crystal; symmetry; system; functional; result; observed
NiKP3O9; #146; -; r²SCAN+U; "energy above hull 0.0 meV/atom; density 2.70 g/cm³"; -
AuSe; #12; -; HSE; formation energy -0.13 eV/atom; formation enthalpy -7.9 kJ/mol (monoclinic, 298 K)
BaLi2SiTe4; #121; temperature: 300, bands: hse06, doping: 19; Boltzmann transport at a constant relaxation time (r²SCAN's bands fitted to HSE06's, with spin-orbit coupling); "Seebeck coefficient with 10¹⁹ electrons per cm³ at 300 K from the bands alone -169 μV/K; conductivity mass with 10¹⁹ electrons per cm³ at 300 K 0.35 mₑ; complexity factor with 10¹⁹ electrons per cm³ at 300 K 1.0; peak power factor with electrons at 300 K for 10 fs 2.4 μW/(cm K²); peak power factor with electrons at 300 K for 10 fs along the best axis 2.8 μW/(cm K²); ratio of the best axis's peak power factor with electrons at 300 K to the worst axis's at that doping 1.2"; -
ordered Si0.5Ge0.5; #156; -; BLYP; volume 23.7 Å³/atom; -